BaSrAuSn in F-43m by r²SCAN → conventional cell volume 529.4 Å³, number of formula units Z 4
Pd3Sn in Pmmn by r2SCAN-L → unit cell volume 130.8 Å³, number of formula units Z 2, volume per atom 16.35 Å³
CsIn2 in Imma by GGA-PBEsol → unit-cell volume (Z = 4) 415.7 Å³, volume per atom 34.64 Å³
C14H12Cl4Sn in C2/c by r2SCAN+rVV10 → unit cell volume (Z = 4) 1494 Å³
Li2SrTa2O7 in I4/mmm by GGA-PBE → volume of the conventional unit cell 292.7 Å³, number of atoms in the cell 24, volume per atom 12.19 Å³
osbornite (titanium nitride) by PET-OMAD-S (machine-learned potential) → conventional cell volume 74.24 Å³, number of formula units Z 4
Al3In4N4P3 in Imm2 by rev-vdW-DF2 → unit cell volume (Z = 2) 488.5 Å³, volume per atom 17.44 Å³
KNaNiF6 in F-43m by GGA-PBE → volume of the unit cell 517.9 Å³, number of formula units Z 4